Laboratory data

## MnGa2O4 (spinel, Fd-3m, 56 atoms per cell, partly inverse, Mn0.80Ga0.20 on tetrahedral sites)
Measured results
conventional cell volume: 600 Å³